{"compound": "melt-quenched amorphous SiTiYOx (Si:Ti:Y = 88:7:5)", "method": "DFT-r2SCAN", "remark": "a learned potential made the glass", "formation energy [eV/atom]": -2.972}
{"compound": "C6H8I4N4Pb", "space_group": "C2/c", "method": "r2SCAN+rVV10", "electron mass (along a) [m_e]": 3.1, "electron mass (along b) [m_e]": 7.6}
{"compound": "Mn3PdO8", "space_group": "R-3m", "method": "r2SCAN+U+rVV10", "mean spins with what they induce (Mn) [μB]": 3}
{"compound": "Ta5VRu4", "space_group": "P4/mmm", "method": "DFT-r2SCAN", "states at Fermi level with spin-orbit coupling [per eV per atom]": 0.54, "cohesive energy with spin-orbit coupling [eV/atom]": 7.02}
{"compound": "Ir3Ga4Al", "space_group": "P-4n2", "method": "DFT-r2SCAN", "shear modulus [GPa]": 80, "Young's modulus [GPa]": 209}
{"compound": "Pt2Cr3O7", "space_group": "P3", "method": "DFT-r2SCAN", "volume [Å³/atom]": 11}
{"compound": "KLi2AsBr6", "space_group": "R-3", "method": "r2SCAN+rVV10", "electrons per atom (filled shells, K 3p)": 6.0, "band centre from the valence band top (filled shells, K 3p) [eV]": -12.41, "electrons per atom (filled shells, As 4s)": 2.0, "band centre from the valence band top (filled shells, As 4s) [eV]": -9.19, "electrons per atom (filled shells, As 4p)": 2.4, "electrons per atom (filled shells, Br 4p)": 5.5}
{"compound": "Lu3YO", "space_group": "Pm-3m", "system": "at 0.5 GPa", "method": "DFT-PBEsol", "lowest optical phonon at the zone centre (negative if imaginary) [cm⁻¹]": 110.3}